Calculated properties

r2SCAN with HSE06 band edges gives antisite gallium on the yttrium sublattice in Y3GaS6 (Cmc21) (8b position, fractional coordinates 0.18, 0.4, 0.09, optimal growth conditions for forming the defect) a defect formation energy E^f for a mid-gap Fermi level of 1.16 eV.

r2SCAN with HSE06 band edges gives Mg on Y's site in Ba2Y2O5 (C2/m) (in the growth that favours it most) a defect formation energy E^f for a mid-gap Fermi level of 0.66 eV.

r2SCAN with HSE06 band edges gives P on Si's site in HfSiO4 (I41/amd) (in the growth that favours it most) (remark: further charges may be stable) a defect formation energy E^f for a mid-gap Fermi level of -0.27 eV.

r2SCAN with HSE06 band edges gives a missing calcium atom in Ca6SnO8 (Fm-3m) (growth conditions most conducive to defect formation) (remark: further charges may be stable) a defect formation energy E^f for a mid-gap Fermi level of 1.86 eV.

r2SCAN with HSE06 band edges gives interstitial sodium in Na2PtH6 (Fm-3m) (host decomposition products as atomic reservoirs) a defect formation energy E^f for a mid-gap Fermi level of -0.77 eV.

r2SCAN+rVV10 with HSE06 band edges predicts that antisite tungsten on the molybdenum sublattice in WMoSe2S2 (P-6m2) (growth conditions most conducive to defect formation) has a defect formation energy E^f for a mid-gap Fermi level of 0.02 eV.

r2SCAN+rVV10 with HSE06 band edges gives Si on Al's site in Cu2InAlTe4 (I-42m) (in the growth that favours it most) a defect formation energy E^f for a mid-gap Fermi level of 0.65 eV.

r2SCAN+rVV10 with HSE06 band edges gives O on As's site in CuAu-ordered Ga2SbAs (P-4m2) (in the growth that favours it most) (remark: further charges may be stable) a defect formation energy E^f for a mid-gap Fermi level of 2.56 eV.